Ni3(O2)4 in R-3 | r2SCAN+U | plasma frequency: 2.53 eV | rms Fermi velocity: 2.64 ×10⁵ m/s | resistivity times mean free path: 21.2 ×10⁻¹⁶ Ω m² | lowest plasma frequency: 2.53 eV | highest plasma frequency: 2.53 eV | resistivity times mean free path along best axis: 21.1 ×10⁻¹⁶ Ω m²